With DFT-r2SCAN, we obtain for CrHfN in P4/nmm a magnetic moment per atom of 0.00 μB per atom.
Calculations on Sc3ZnB5 in Cmcm with DFT-r2SCAN yield a magnetic moment per atom of 0.00 μB per atom.
With LDA+U, we obtain for Cr2Se2ClI in Pmm2 (+3% biaxial strain parallel to (001)) a magnetic moment per atom of 1.01 μB per atom.
Calculations on BaCuAs2O7 in P21/c with r2SCAN+U yield a magnetic moment per atom of 0.00 μB per atom.
With r2SCAN+U, we obtain for CaTi3(BO3)4 in C2 a magnetic moment per atom of 0.00 μB per atom.
Calculations on CaTiO3 in R-3 with r2SCAN+U yield a magnetic moment per atom of 0.00 μB per atom.
Calculations on SrInRuO5 in P-1 with DFT-r2SCAN yield a magnetic moment per atom of 0.00 μB per atom.
Calculations on Ag2CuPuCl8 in P-1 with r2SCAN+U+rVV10 yield a magnetic moment per atom of 0.00 μB per atom.
With DFT-r2SCAN, we obtain for Hf2CoSn2 in C2/m a magnetic moment per atom of 0.00 μB per atom.
With DFT-r2SCAN, we obtain for TiNi2P2 in P-3m1 a magnetic moment per atom of 0.00 μB per atom.
Calculations on PbMgCoF6 in P-31c with r2SCAN+U yield a magnetic moment per atom of 0.33 μB per atom.
Calculations on Bi2O2Te in I4/mmm with DFT-r2SCAN yield a magnetic moment per atom of 0.00 μB per atom.
With DFT-r2SCAN, we obtain for CaY2Bi2HfO4 in Amm2 a magnetic moment per atom of 0.00 μB per atom.
With r2SCAN+rVV10, we obtain for Au2RuTe3 in C2/c a magnetic moment per atom of 0.00 μB per atom.
Calculations on Hf2NbN3 in Cmcm with DFT-r2SCAN yield a magnetic moment per atom of 0.00 μB per atom.
With DFT-r2SCAN, we obtain for Ti4CuO2 in P-3m1 a magnetic moment per atom of 0.00 μB per atom.